Computed values

crystal & symmetry & system & functional & max. principal κ$_L$ (300 K, BTE, r2SCAN) [W/(m·K)] & κ$_L$ (avg., isotopically pure, 300 K, r2SCAN-BTE) [W/(m·K)] & four-phonon contribution to the total scattering rate of heat-carrying phonons at 300 K (BTE, r2SCAN) [%] & phonon mean free path at 50% cumulative lattice thermal conductivity at 300 K (BTE, r2SCAN) [nm] \\
\hline
hexagonal CsHfO(BO₃) & P6̄2m, no. 189 & temperature: 300 & r²SCAN & 6.76 & 4.64 & 7 & 15.7 \\